{"formula": "CdPt₃O₆", "sg": "Cmmm", "xc": "r2SCAN", "magnetic moment per atom [μ_B/atom]": 0.00}
{"formula": "TbOCl", "sg": "P4/nmm", "case": "holes", "xc": "HSE06", "(S²σ/τ)_max at T = 300 K [×10¹⁰ W/(m K² s)]": 32, "(S²σ/τ)_max at T = 600 K [×10¹⁰ W/(m K² s)]": 70, "(S²σ/τ)_max at T = 900 K [×10¹⁰ W/(m K² s)]": 90}
{"formula": "CoPd₃", "sg": "R-3m", "xc": "r2SCAN", "calculated density [g/cc]": 11.2}
{"formula": "MgCoSn", "sg": "P4/nmm", "xc": "r2SCAN", "remark": "doubtful", "V/N [Å³ per atom]": 18.4}
{"formula": "CsYMgCl6", "sg": "P312", "xc": "r²SCAN+rVV10", "E_f [eV/atom]": -2.48}
{"formula": "Rh₂O₃", "sg": "R-3c", "case": "at 300 K", "xc": "r2SCAN", "a-axis lattice thermal conductivity of a single 100 nm grain [W/mK]": 27, "single-grain lattice thermal conductivity κl (b axis, 100 nm grain) [W/mK]": 27, "single-grain lattice thermal conductivity κl (c axis, 100 nm grain) [W/mK]": 25}
{"formula": "PdPt₂Ag", "sg": "R-3m", "xc": "r2SCAN", "magnetization [T]": 0.12, "spin polarization at EF [%]": -43}
{"formula": "ScPt2Hg", "sg": "P4/mmm", "xc": "r2SCAN", "remark": "doubtful: two programs disagree under PBEsol", "refractive index n (λ = 193 nm)": 1.089}
{"formula": "Zn(HSO₄)₂", "sg": "P2₁/c", "xc": "r2SCAN", "conduction-band Fröhlich electron–phonon coupling constant": 2.88, "polaron binding energy E_pol (electron) [meV]": 172, "electron-polaron mass m_pol [m₀]": 1.0, "hole Fröhlich coupling constant": 6.54, "effective longitudinal optical phonon frequency [meV]": 58}
{"formula": "Pt₅CdP", "sg": "P4/mmm", "xc": "r2SCAN", "unscreened free-carrier plasma energy ħω_p [eV]": 4.40, "minimum unscreened plasma energy over polarizations [eV]": 4.29, "plasmonic quality factor −ε1/ε2 at 633 nm": 0.03, "solar absorptivity of the opaque material [%]": 38, "daylight transmission at 10 nm thickness [%]": 16, "average imaginary part of the interband relative permittivity (800–2500 nm)": 42}
{"formula": "Ba₂SnS₄", "sg": "Ama2", "xc": "r²SCAN+rVV10 and r²SCAN", "conduction-band Fröhlich electron–phonon coupling constant": 2.13, "polaron binding energy E_pol (electron) [meV]": 56, "electron-polaron mass m_pol [m₀]": 0.85, "hole Fröhlich coupling constant": 2.93, "binding energy of the hole polaron [meV]": 78, "polaron effective mass mp* (holes) [m₀]": 2.2}
{"formula": "Ba₃SrSb₂O₉", "sg": "P-1", "case": "K_Ba, site 2i at 0.36 0.68 0.6", "xc": "r²SCAN with HSE06 band edges", "remark": "further charges may be stable", "no. of unpaired e⁻ (charge 0)": 1, "no. of unpaired e⁻ (charge -1)": 0.00}
{"formula": "CaYBiS₄", "sg": "P2/m", "xc": "r²SCAN+rVV10", "shear modulus of elasticity [GPa]": 33, "Young's modulus of elasticity [GPa]": 82}
{"formula": "MnMoS₄", "sg": "Cmm2", "xc": "r²SCAN+rVV10 shifted to the HSE06 gap", "computed absorption threshold measured from the band-gap energy [eV]": 0.81, "threshold energy for direct absorption of 10 per micrometer [eV]": 1.45, "589 nm absorption coefficient due to k-conserving transitions [per μm]": 22, "theoretical maximum power conversion efficiency of a 0.5 μm thick solar cell from direct absorption [%]": 1.4}
{"formula": "Sc₂O₂S", "sg": "P-3m1", "case": "holes in the valence band", "xc": "HSE06+SOC", "thermopower at 600 K for a doping level of 1e+18 cm⁻³ [uV/K]": 675, "thermopower at 600 K for a doping level of 1e+19 cm⁻³ [uV/K]": 477, "thermopower at 600 K for a doping level of 1e+20 cm⁻³ [uV/K]": 282, "thermopower at 600 K for a doping level of 1e+21 cm⁻³ [uV/K]": 101}
{"formula": "NbNiGe", "sg": "Pnma", "xc": "SG4", "computed band gap Eg [eV]": 0.00}
{"formula": "GdPdSn", "sg": "P-62m", "xc": "MACE-MPA-0 (machine-learned potential)", "C44 [GPa]": 48.55, "Voigt-Reuss-Hill Poisson ratio ν_VRH": 0.331, "isotropic aggregate VP [km/s]": 3.898, "polycrystalline transverse sound velocity [km/s]": 1.957, "Debye temperature from elastic constants [K]": 230.6}
{"formula": "Ta2NbMo8", "sg": "C2/m", "case": "(100) surface, 7.8 Å film", "xc": "PBEsol", "γ_surf [J m⁻²]": 3.51}
{"formula": "LiNbFe₂P₂", "sg": "P2₁/m", "xc": "r2SCAN", "calculated density [g/cc]": 5.83, "formation energy with respect to competing phases [meV per atom]": 39, "E_coh [eV/atom]": 4.67, "density of states at the Fermi level [per eV per atom]": 0.38}
{"formula": "C₁₂H₁₆Cl₃N₈Ru", "sg": "C2/c", "xc": "r²SCAN+rVV10 shifted to the HSE06 gap", "refractive index at 589 nm in a direction 41° from the a axis": 1.79, "nb(589 nm)": 1.79, "refractive index at 589 nm at 41° to the c axis": 1.82}
{"formula": "Rb2CuCl3", "sg": "Pnma", "case": "electrons", "xc": "r²SCAN+SOC", "thermopower at 300 K for a doping level of 1e+18 cm⁻³ [uV/K]": -386, "thermopower at 300 K for a doping level of 1e+19 cm⁻³ [uV/K]": -197, "thermopower at 300 K for a doping level of 1e+20 cm⁻³ [uV/K]": -65}
{"formula": "BiZnO₃", "sg": "R3", "xc": "HSE06+SOC", "undoped Seebeck coefficient at 900 K in the density-of-states scattering model [uV/K]": -799}
{"formula": "NaTlPb2I6", "sg": "R3", "xc": "r²SCAN+rVV10", "Vzz(Na) [×10²¹ V/m²]": 0.06, "sodium electric field gradient (EFG) asymmetry parameter": 0.00, "size of the Na NMR quadrupolar coupling CQ [MHz]": 0.152, "highest-frequency Na NQR line [MHz]": 0.076, "Vzz(Tl) [×10²¹ V/m²]": 3.06, "thallium electric field gradient (EFG) asymmetry parameter": 0.00}
{"formula": "ZrTeS₂", "sg": "P2₁/m", "case": "at 300 K", "xc": "r²SCAN+rVV10", "wavenumber below which modes carry 50% of the heat in a polycrystal with 100 nm grains [cm⁻¹]": 65, "wavenumber below which modes carry 90% of the heat in a polycrystal with 100 nm grains [cm⁻¹]": 191}
{"formula": "Zn2Ge2P3Bi", "sg": "C2", "xc": "r2SCAN", "remark": "doubtful", "ε(0)": 16.2}
{"formula": "tetragonal CsAuBr₃ perovskite", "xc": "r²SCAN+rVV10", "Au–Br nearest-neighbor distance [Å]": 2.45, "Cs–Br nearest-neighbor distance [Å]": 3.86}
{"formula": "PdAs2", "sg": "Pa-3", "case": "electrons", "xc": "r²SCAN+SOC", "remark": "The undoped crystal's own electrons and holes change the coefficient by 10 μV/K or more up to 10²¹ per cm³ at 300 K, up to 10²¹ at 600 K and up to 10²¹ at 900 K, and the second set's often at heavier doping and lower temperature too. Those values, of which some even have their sign reversed, hang on the overlap, and on giving electrons and holes the same relaxation time. r2SCAN can close a real gap. HSE06 gives these bands no gap", "(S²σ/τ)_max at T = 300 K [×10¹⁰ W/(m K² s)]": 3.3, "(S²σ/τ)_max at T = 600 K [×10¹⁰ W/(m K² s)]": 8.3, "(S²σ/τ)_max at T = 900 K [×10¹⁰ W/(m K² s)]": 9.5}
{"formula": "vertical ZrSe₃/MoSi₂N₄ heterostructure of monolayers", "xc": "HSE06 with r²SCAN's spin-orbit shift", "computed band gap Eg of MoSi₂N₄ [eV]": 2.40, "computed band gap Eg of ZrSe₃ [eV]": 1.22}
{"formula": "RuMoSi₄C₆", "sg": "P3m1", "xc": "PBEsol", "computed band gap Eg [eV]": 0.00}
{"formula": "BiSc₄TeSe₂", "sg": "P2/m", "xc": "r2SCAN", "V/N [Å³ per atom]": 23.1}
{"formula": "SbGaF₆", "sg": "R-3", "xc": "MN15-L", "remark": "doubtful", "orientationally averaged effective hole mass (harmonic average) [m₀]": 2.003}
{"formula": "MnNi₂Zn₂", "sg": "C2/m", "xc": "r2SCAN", "color coordinate L*": 78, "CIELAB a* (+ red, − green)": 0.00, "CIE 1976 b* coordinate": 1, "C* value in CIELAB color space": 1}